Computed values

CdGaAlS4 (I-4) | a thermal average over PBEsol's bands (fitted to HSE06's) | m*_cond (electrons, HSE06 bands) 0.262 mₑ
InGeO3 (#162) | a thermal average over PBEsol's bands (fitted to HSE06's) | m*_cond (electrons, HSE06 bands) 0.268 mₑ
LiNbO3-type ZnSnO3 (R3c) | a thermal average over PBEsol's bands (fitted to HSE06's) | m*_cond (electrons, HSE06 bands) 0.246 mₑ